When MgZnTe2 (R3m) is calculated with r²SCAN+SOC, the intrinsic Seebeck coefficient at 900 K is -606 μV K⁻¹. We ran N12 on TiAu4Zn3 (P4/mmm) and found that its DOS within ~0.2 eV of EF is 0.546 states/eV per atom. When trigonal LiLaPd2Ge2 (P-3m1, trigonal) is calculated with r2SCAN meta-GGA, the E_f is -0.83 eV atom⁻¹. We ran r2SCAN meta-GGA on Mo2C (P-31m) (at 600 K) (remark: metallic, and in good metals electrons carry most of the heat; by r2SCAN, their part is 15 W/(m K) at 300 K; the lattice part leaves out scattering by electrons, so may be too high) and found that its κL,a is 9.2 W/m·K, its κph ∥ b is 9.2 W/m·K and its κL along c is 7.8 W/m·K. When P21/m TaS3(10-1) on I41/amd YSi2(103) is calculated with r²SCAN+rVV10, the ideal work of separation (W_sep) is 0.57 J m-2, the smallest cross-interface atomic separation is 2.22 Å and the Φ(TaS3) − Φ(YSi2) is 0.62 eV. We ran r2SCAN meta-GGA on hexagonal KMo3S3 (P6_3/m, hexagonal) and found that its ε2^inter(3 eV) is 15 and its ε2^inter(5 eV) is 8.2. We ran MS-PBEl on TiV2C2 (Immm) (remark: doubtful: it includes the strain energy of another functional's geometry) and found that its E_f is -0.67 eV atom⁻¹. We ran LDA (VWN) on rhombohedral Li2MgHgF6 (R3, rhombohedral) and found that its calculated band gap is 2.81 eV. When hexagonal WTeSe (P-6m2, hexagonal) is calculated with r²SCAN+rVV10, the E_f is -0.32 eV atom⁻¹. When a vanadium substitutional on Be in tetragonal Be4Te3Se (P-4m2, tetragonal) (site 2g at 0 0.5 0.61, in the growth that favours it most) is calculated with r²SCAN with HSE06 band edges, the formation energy for EF in the middle of the band gap is 1.18 eV. We ran r2SCAN meta-GGA on orthorhombic Sr8Mg2In (Imm2, orthorhombic) and found that its mass density is 2.94 g/cc. When Sc3Rh3GeAs2 (P-62m) is calculated with r2SCAN meta-GGA, the average interband contribution to Im(ε) in the 800–2500 nm range is 11.